DFT results

Compound	Space group	Case	Functional	Result
Cs2PbCuCl5 (cesium lead copper chloride)	Cmc2_1, orthorhombic	-	r2SCAN+rVV10	band centre from the valence band top (filled shells, Cu 3d) -0.96 eV; electrons per atom (filled shells, Cl 3p) 5.6; band centre from the valence band top (filled shells, Cl 3p) -3.53 eV
Bi12O20Si	I23, cubic	Al(Si) center	r2SCAN with HSE06 band edges	unpaired electrons (charge +1) 0.00; unpaired electrons (charge 0) 1; unpaired electrons (charge -1) 0.00